## cubic Si (110)/orthorhombic MoO₃ (100) junction
r2SCAN+rVV10 results
work of separation: 1.68 J/m²
d_min (film–substrate): 1.63 angstrom
interface dipole (ID): -1.61 eV

## Sc₄ZrRh₅ [No. 123]
r²SCAN results
ε2^inter(3 eV): 7.1
ε2^inter(5 eV): 13